First-principles data

According to r²SCAN, Sc₈Fe₂Rh [C2/m, No. 12] has a NN Sc–Rh separation of 2.53 Å and a NN Sc–Fe separation of 2.61 Å. According to r2SCAN+rVV10, ZnV₂Te₄ [I4₁/amd, No. 141] has a NN Zn–Te separation of 2.61 Å and a NN V–Te separation of 2.76 Å. According to r2SCAN+U, CaMnF₆ [Fm3̄m, No. 225] has a NN Mn–F separation of 1.81 Å and a NN Ca–F separation of 2.24 Å. According to r²SCAN, DyRh₃Si₂ [P6/mmm, No. 191] has a NN Rh–Si separation of 2.41 Å and a NN Dy–Si separation of 3.17 Å. According to r²SCAN, Ac₂AuIrO₈ [P1̄, No. 2] has a NN Ir–O separation of 1.84 Å, a NN Au–O separation of 2.00 Å and a NN Ac–O separation of 2.51 Å. At the r²SCAN level, Hf4ZnIn2 [Cmmm] shows a NN Hf–Zn separation of 2.88 Å, a NN In–In separation of 3.05 Å and a NN Hf–Hf separation of 3.08 Å. At the r2SCAN+U level, Fe11Ga13O32 [P-1] shows a NN Ga–O separation of 1.84 Å and a NN Fe–O separation of 2.01 Å. At the r²SCAN level, Zr₄AlN₂ [Cmcm, No. 63] shows a NN Zr–N separation of 2.27 Å and a NN Zr–Al separation of 2.74 Å. At the r²SCAN level, LaSc₅Ru₆ [Immm, No. 71] shows a NN Sc–Ru separation of 2.70 Å and a NN La–Ru separation of 2.81 Å. According to r²SCAN, CaCoPdSi₂ [I4̄m2, No. 119] has a NN Co–Si separation of 2.37 Å, a NN Pd–Si separation of 2.37 Å and a NN Ca–Si separation of 3.13 Å. At the r2SCAN+U level, Sr₂TbCu₂GaO₇ [Ima2, No. 46] shows a NN Ga–O separation of 1.83 Å, a NN Cu–O separation of 1.93 Å, a NN Tb–O separation of 2.37 Å and a NN Sr–O separation of 2.46 Å. According to r²SCAN, Ca₂Au₂Ge [C2/c, No. 15] has a NN Au–Ge separation of 2.68 Å and a NN Ca–Au separation of 3.07 Å. At the r²SCAN level, Gd2YCuAl3Si2 [Amm2] shows a NN Cu–Al separation of 2.65 Å, a NN Al–Si separation of 2.71 Å, a NN Y–Cu separation of 2.80 Å and a NN Gd–Cu separation of 2.83 Å. At the r2SCAN+rVV10 level, Pr7C3Br10 [P-1] shows a NN C–C separation of 1.39 Å, a NN Pr–C separation of 2.30 Å and a NN Pr–Br separation of 2.91 Å. At the r2SCAN+U level, ZnMnF4 [P21/c] shows a NN Zn–F separation of 2.02 Å and a NN Mn–F separation of 2.09 Å. According to r²SCAN, Ca2PdN [Cmcm] has a NN Ca–N separation of 2.39 Å and a NN Pd–Pd separation of 2.71 Å.